Computed values

Formula & Symmetry & Method & Remark & Result \\
\hline
wurtzite copper(I) hydride & - & DFT-r2SCAN & - & unit cell volume (4 atoms) 31.86 Å³; volume per atom 7.966 Å³ \\
CaAg$_2$SnS$_4$ & No. 121 & DFT-PBEsol & - & unit-cell volume (16 atoms) 395.8 Å³; volume per atom 24.74 Å³ \\
K$_2$ThTe$_3$ & No. 12 & DFT-HSE06 & - & unit cell volume (Z = 4) 949.0 Å³; volume per atom 39.54 Å³ \\
C11H24Cl6Ga2Te2 & P-1 & r2SCAN+D3(BJ)-ATM & doubtful: the cell isn't fully relaxed & conventional cell volume (90 atoms) 1179 Å³; volume per atom 13.10 Å³ \\